Computed values

formula	space group	functional	remark	result
ZnNiFeScO5	P3m1	r²SCAN+U	-	maximum local magnetic moment 3.75 μ_B; magnetic polarization J 0.00 T; E(lowest non-FM order) − E(FM) -121 meV per magnetic atom
Sr2MnOS3	P21	r²SCAN	-	maximum local magnetic moment 4.07 μ_B; magnetic polarization J 0.00 T; E(lowest non-FM order) − E(FM) -64.8 meV per magnetic atom
TiTaCoNi	F-43m	r²SCAN	-	maximum local magnetic moment 1.56 μ_B; magnetic polarization J 0.04 T; absolute DOS spin polarization at EF 35 %
Ba2Ir3O8	C2/m	r²SCAN	-	maximum local magnetic moment 0.29 μ_B; magnetic polarization J 0.00 T
TlOsO3	P1	r²SCAN	-	maximum local magnetic moment 0.95 μ_B; magnetic polarization J 0.00 T; absolute DOS spin polarization at EF 0.00 %
NaSr7Ir4Ta4O24	P1	r²SCAN	the magnetic order is undecided	maximum local magnetic moment 0.12 μ_B; magnetic polarization J 0.02 T; absolute DOS spin polarization at EF 65 %; E(lowest non-FM order) − E(FM) 3 meV per magnetic atom
Co4CuC4	P-3m1	r²SCAN	the magnetic order is undecided	maximum local magnetic moment 1.97 μ_B; magnetic polarization J 0.94 T; absolute DOS spin polarization at EF 54 %; E(lowest non-FM order) − E(FM) 0.0 meV per magnetic atom
Ba4Sm4Zn2Ni2Mn2Fe2O21	P-4m2	r²SCAN	4f moments left out	maximum local magnetic moment 3.68 μ_B; magnetic polarization J 0.00 T; E(lowest non-FM order) − E(FM) -71 meV per magnetic atom
Nb6AlSn	Pm-3	r²SCAN	the magnetic order is undecided	maximum local magnetic moment 0.11 μ_B; magnetic polarization J 0.11 T; absolute DOS spin polarization at EF 6 %; E(lowest non-FM order) − E(FM) 1 meV per magnetic atom
CaTiF4	R-3m	r²SCAN+U	the magnetic order is undecided	maximum local magnetic moment 1.48 μ_B; magnetic polarization J 0.31 T; E(lowest non-FM order) − E(FM) 0.0 meV per magnetic atom
NaLiMn2As2	P4/nmm	r²SCAN	-	maximum local magnetic moment 3.88 μ_B; magnetic polarization J 0.00 T; E(lowest non-FM order) − E(FM) -481 meV per magnetic atom
CaFeO2	P21/m	r²SCAN+U	-	maximum local magnetic moment 3.38 μ_B; magnetic polarization J 0.00 T; E(lowest non-FM order) − E(FM) -16 meV per magnetic atom
NaCa23Sn4O32	Cmmm	r²SCANh	the magnetic order is undecided	maximum local magnetic moment 0.16 μ_B; magnetic polarization J 0.01 T
Ag4MnO3S	P1	r²SCAN+rVV10	the magnetic order is undecided	maximum local magnetic moment 4.23 μ_B; magnetic polarization J 0.00 T; absolute DOS spin polarization at EF 0.00 %; E(lowest non-FM order) − E(FM) -24 meV per magnetic atom
RaNbO3	P63/mmc	r²SCAN	-	maximum local magnetic moment 0.27 μ_B; magnetic polarization J 0.05 T; absolute DOS spin polarization at EF 56 %; E(lowest non-FM order) − E(FM) 17 meV per magnetic atom
Hf4Bi2P3	P63/mmc	r²SCAN+D4	the magnetic order is undecided	maximum local magnetic moment 0.26 μ_B; magnetic polarization J 0.11 T; absolute DOS spin polarization at EF 20 %
NaCa3CoO6	R-3c	r²SCAN	-	maximum local magnetic moment 1.42 μ_B; magnetic polarization J 0.18 T; E(lowest non-FM order) − E(FM) 2 meV per magnetic atom
Sc3Co3Al	Cmcm	r²SCAN	-	maximum local magnetic moment 1.10 μ_B; magnetic polarization J 0.00 T; absolute DOS spin polarization at EF 0.00 %; E(lowest non-FM order) − E(FM) -17 meV per magnetic atom
Mg2InRuO6	R3	r²SCAN	-	maximum local magnetic moment 1.59 μ_B; magnetic polarization J 0.00 T; E(lowest non-FM order) − E(FM) -17 meV per magnetic atom
FeNiSbAs	P21/m	r²SCAN	-	maximum local magnetic moment 2.47 μ_B; magnetic polarization J 0.00 T; absolute DOS spin polarization at EF 0.00 %; E(lowest non-FM order) − E(FM) -50 meV per magnetic atom
Cr5Ge3C	P63/mcm	r²SCAN	-	maximum local magnetic moment 2.76 μ_B; magnetic polarization J 0.89 T; absolute DOS spin polarization at EF 72 %; E(lowest non-FM order) − E(FM) -28.1 meV per magnetic atom
MoO2	Pnma	r²SCAN+U	-	maximum local magnetic moment 1.24 μ_B; magnetic polarization J 0.65 T; absolute DOS spin polarization at EF 100 %; E(lowest non-FM order) − E(FM) 22 meV per magnetic atom
Y5Pt2O12	C2/m	r²SCAN	the magnetic order is undecided	maximum local magnetic moment 0.18 μ_B; magnetic polarization J 0.05 T; absolute DOS spin polarization at EF 91 %; E(lowest non-FM order) − E(FM) 0.0 meV per magnetic atom
Mn4ZnGa3	P4/mmm	r²SCAN	-	maximum local magnetic moment 3.51 μ_B; magnetic polarization J 0.00 T; absolute DOS spin polarization at EF 0.00 %; E(lowest non-FM order) − E(FM) -41 meV per magnetic atom
Fe2SBr2	Cm	r²SCAN+rVV10	-	maximum local magnetic moment 3.33 μ_B; magnetic polarization J 0.00 T; E(lowest non-FM order) − E(FM) -114.3 meV per magnetic atom
NiSi31B16P16	C2	r²SCAN	-	maximum local magnetic moment 0.80 μ_B; magnetic polarization J 0.00 T; E(lowest non-FM order) − E(FM) -12 meV per magnetic atom
Mn6N	C2/m	r²SCAN	-	maximum local magnetic moment 3.29 μ_B; magnetic polarization J 0.00 T; absolute DOS spin polarization at EF 0.00 %; E(lowest non-FM order) − E(FM) -206 meV per magnetic atom
KBi2ScHfOs2O12	R3	HSE06	-	maximum local magnetic moment 1.38 μ_B; magnetic polarization J 0.00 T; E(lowest non-FM order) − E(FM) -48 meV per magnetic atom
BiMnV2Te2	P-3m1	r²SCAN+rVV10	-	maximum local magnetic moment 4.23 μ_B; magnetic polarization J 0.35 T; absolute DOS spin polarization at EF 75 %; E(lowest non-FM order) − E(FM) -59 meV per magnetic atom
Mn3Fe4F18	I-43m	r²SCAN+U+rVV10	-	maximum local magnetic moment 4.29 μ_B; magnetic polarization J 0.21 T; E(lowest non-FM order) − E(FM) -60 meV per magnetic atom
Mg15CrSi8O32	C2/m	r²SCAN0	the magnetic order is undecided	maximum local magnetic moment 3.17 μ_B; magnetic polarization J 0.09 T
Co4Pd	R-3m	r²SCAN+rVV10	-	maximum local magnetic moment 2.02 μ_B; magnetic polarization J 1.54 T; absolute DOS spin polarization at EF 64 %; E(lowest non-FM order) − E(FM) 20 meV per magnetic atom